Calculated properties

Nb5Si [Cmmm]
functional: vdW-DF3-opt1
electronic DOS in a window of about ±0.4 eV centered on the Fermi energy: 0.880 states/eV per atom

ordered NiZr0.625Ti0.375 [I4/mmm], [100], [001] shear strain component = +0.75%
functional: r2SCAN meta-GGA
electronic DOS in a window of about ±0.4 eV centered on the Fermi energy: 1.062 states/eV per atom
E_strain: 0.073 meV per atom
shear stress σ_s: 0.213 GPa

AgMg2Y [Cmcm], neutral boron interstitial (B_i), 32-site supercell
functional: OFR2
electronic DOS in a window of about ±0.4 eV centered on the Fermi energy: 0.608 states/eV per atom

FeMg2O4 [I41/amd], manganese dopant on a magnesium site (MnMg), 1/8 substitution
functional: r2SCAN meta-GGA
electronic DOS in a window of about ±0.4 eV centered on the Fermi energy: 0.286 states/eV per atom
spin polarisation in the vicinity of the Fermi level: 99.96 %
cell spin magnetic moment: 21 μB
maximum site-projected spin moment: 3.712 μB

Cu4RhTi [F-43m]
functional: SG4
electronic DOS in a window of about ±0.4 eV centered on the Fermi energy: 0.644 states/eV per atom

Fe5Ru4Si3 [Imm2], using the Fe5Co4Si3 cell parameters
functional: DFT (PBEsol)
electronic DOS in a window of about ±0.4 eV centered on the Fermi energy: 0.770 states/eV per atom
spin polarisation in the vicinity of the Fermi level: 16.22 %
maximum site-projected spin moment: 2.490 μB

Ba2ScTiO6 [Fm-3m]
functional: optPBE-vdW
electronic DOS in a window of about ±0.4 eV centered on the Fermi energy: 0.693 states/eV per atom
maximum site-projected spin moment: 0.000 μB

Cu9NiPt2 [Cmmm], biaxially strained by +4.5% in the (001) plane
functional: HSE06 hybrid DFT
electronic DOS in a window of about ±0.4 eV centered on the Fermi energy: 0.280 states/eV per atom

CrCuMn2O4F4 [Immm]
functional: r2SCAN+rVV10
electronic DOS in a window of about ±0.4 eV centered on the Fermi energy: 0.298 states/eV per atom
spin polarisation in the vicinity of the Fermi level: 94.37 %
maximum site-projected spin moment: 3.401 μB
ΔH_mix relative to CuMnO2F2 (Cmmm) and CrMnO2F2 (Cmmm): 11.26 meV per atom

alpha-tantalum metal
functional: WC
electronic DOS in a window of about ±0.4 eV centered on the Fermi energy: 1.365 states/eV per atom

CuSb5Ti10 [C2], zirconium dopant on a titanium site (ZrTi) (6-fold site), 1/20 substitution
functional: DFT-LDA
electronic DOS in a window of about ±0.4 eV centered on the Fermi energy: 1.007 states/eV per atom

Cu3MgNi3Sc5 [Imm2]
functional: optPBE-vdW
electronic DOS in a window of about ±0.4 eV centered on the Fermi energy: 0.679 states/eV per atom

kotulskite (palladium monotelluride) [P63/mmc], phosphorus dopant on a tellurium site (PTe), 1/16 substitution
functional: r2SCAN+SOC
electronic DOS in a window of about ±0.4 eV centered on the Fermi energy: 0.497 states/eV per atom

Sr2Ni4Ga3Sn [C222], Fe substituting for Ni (site 2 of 3), 1 in 12
functional: DFT (PBEsol)
electronic DOS in a window of about ±0.4 eV centered on the Fermi energy: 0.640 states/eV per atom
spin polarisation in the vicinity of the Fermi level: -7.32 %
maximum site-projected spin moment: 1.781 μB

AlB2-type vanadium diboride
functional: DFT (PBEsol)
electronic DOS in a window of about ±0.4 eV centered on the Fermi energy: 0.388 states/eV per atom
isotropically averaged Drude plasma energy: 6.164 eV
ħω_p,ab: 5.880 eV
free-carrier plasma energy in the c direction: 6.698 eV
product of resistivity and electron mean free path, averaged over directions: 7.115 10⁻¹⁶ Ω m²
ρ_0λ within the basal plane: 7.597 10⁻¹⁶ Ω m²

CaMn3V4O12 [Im-3]
functional: r2SCAN+rVV10
electronic DOS in a window of about ±0.4 eV centered on the Fermi energy: 0.343 states/eV per atom
spin polarisation in the vicinity of the Fermi level: 99.94 %
maximum site-projected spin moment: 3.729 μB